DFT results

1. Hf2TaC3 (space group C2/m): r²SCAN cell volume 143.4 Å³, number of atoms in the cell 12
2. NaNd3Pt8 (space group R3m): r²SCAN volume of the conventional unit cell (hexagonal axes) 685.4 Å³, number of formula units Z 3, volume per atom 19.04 Å³
3. Mg4TeSeS2 (space group Cm): r²SCAN volume of the conventional unit cell 415.2 Å³, number of formula units Z 2
4. U2Zr (space group P6/mmm): HSE06 volume of the conventional unit cell (Z = 1) 61.40 Å³
5. Mg2InSbN4 (space group Pmn21): PBEsol cell volume V (Z = 2) 222.8 Å³
6. Ag2B (space group Pnnm): r²SCAN unit cell volume (Z = 2) 91.47 Å³
7. SnO2 (tin oxide) (space group P1): r²SCAN unit cell volume 328.7 Å³, number of atoms in the cell 12, volume per atom 27.39 Å³
8. Cs2ZnSnTe2Se2 (space group C2): GAM unit-cell volume 637.4 Å³, number of formula units Z 2, volume per atom 39.84 Å³